{"formula": "MgHfPt", "sg": "Pnma", "xc": "r²SCAN", "volume per atom [Å3/atom]": 18.8}
{"formula": "a-Hf0.95Al0.05O0.79N0.79", "xc": "r2SCAN+rVV10", "remark": "a learned potential made the glass", "average Al Born effective charge Z* [e]": 2.99, "average Hf Born effective charge Z* [e]": 4.83, "average N Born effective charge Z* [e]": -3.30, "average O Born effective charge Z* [e]": -2.72}